{"formula": "defect chalcopyrite In₂ZnTe₄", "xc": "HSE06+D3", "ΔEf [eV atom⁻¹]": -0.4}
{"formula": "AlB₂N₃", "sg": "P-3m1, #164", "xc": "PET-OMat-S (machine-learned potential)", "remark": "doubtful: it includes the strain energy of another functional's geometry", "ΔEf [eV atom⁻¹]": -0.5}